First-principles data

PET-MAD-S 1.6 (machine-learned potential) predicts that ordered Mg0.5Zn0.5O in P3m1, no. 156 has a volume of the unit cell of 47.16 Å³, a number of atoms in the cell of 4 and a volume per atom of 11.79 Å³.
MACE-MPA-0+D3(BJ) (machine-learned potential) gives Bi2CaO4 in Fd-3m, no. 227 a volume of the conventional unit cell (Z = 8) of 986.2 Å³.